Calculated properties

When S on N's site in C2H9BKN (P21/c) (in equilibrium with the phases into which the crystal would decompose) is calculated with r2SCAN+rVV10 with HSE06 band edges, the formation energy with the Fermi level at midgap is 3.50 eV.
We ran r²SCAN on TaPd7 (I4/mmm) and found that its EFG tensor eigenvalue Vzz for Ta is -3.58 ×10²¹ V/m², its (Vxx − Vyy)/Vzz at the Ta site is 0.00, its Ta quadrupolar coupling magnitude is 274 MHz and its Ta NQR frequency ν_NQR (highest line) is 58.7 MHz.
When the francium thallium niobium sulfide FrTl2NbS4 (I-42m) is calculated with mBEEF, the cell volume per atom is 34.2 Å³/atom.
We ran HSE06 + spin-orbit coupling on free carriers (electrons) in Bi2Te2S (P2_1/m) and found that its (S²σ/τ)_max at T = 300 K is 23 ×10¹⁰ W/(m K² s), its (S²σ/τ)_max at T = 600 K is 50 ×10¹⁰ W/(m K² s) and its (S²σ/τ)_max at T = 900 K is 69 ×10¹⁰ W/(m K² s).
When KBaTiF6 (C2/c) is calculated with r2SCAN+U, the magnetic moment at the Ti site is 0.72 μB.
We ran r²SCAN on intermetallic AgZn3 (P-6m2) and found that its elastic shear modulus is 37.8 GPa, its modulus of elasticity in tension is 100 GPa, its transverse contraction ratio is 0.33, its theoretical density is 8.42 g/cm³, its K is 97.9 GPa and its elastic anisotropy index Aᵁ is 0.34.
We ran r²SCAN on intermetallic AuCuIn2Bi4 (P3m1) and found that its unit-cell parameter a is 4.528 Å, its lattice parameter c is 12.39 Å, its theoretical density is 10.01 g/cm³ and its mean distance to the closest neighbouring atom is 2.926 Å.
When Rb2ReOCl5 (I4mm) is calculated with r2SCAN+rVV10, the Re quadrupolar coupling magnitude is 1077 MHz, the Re NQR frequency ν_NQR (highest line) is 323 MHz, the EFG tensor eigenvalue Vzz for O is -6.79 ×10²¹ V/m², the (Vxx − Vyy)/Vzz at the O site is 0.00, the O quadrupolar coupling magnitude is 4.20 MHz and the O NQR frequency ν_NQR (highest line) is 1.26 MHz.